DFT results

| Formula | Symmetry | Theory | Result |
|---|---|---|---|
| AlBP2O8 | No. 5 | r2SCAN | cell volume V 281.5 Å³; number of formula units Z 2 |
| Hf3ZrCr2Mn6 | R3m | PBEsol | cell volume V (hexagonal axes) 499.1 Å³; number of atoms in the cell 36 |
| HgAuI3 | No. 2 | r²SCAN+rVV10 | cell volume V (10 atoms) 367.7 Å³; volume per atom 36.77 Å³ |
| lead metagermanate | No. 221 | r2SCAN | cell volume V (Z = 1) 56.36 Å³ |